{"formula": "orthorhombic As1 Hf1 Te1", "sg": "Immm", "xc": "r²SCAN", "bulk modulus B0 [GPa]": 71}
{"formula": "tetragonal ordered Mg0.5Zn0.5Cu", "sg": "P4/mmm", "xc": "r²SCAN", "spectral position of the reflectivity minimum [nm]": 560, "dip reflectance [%]": 41}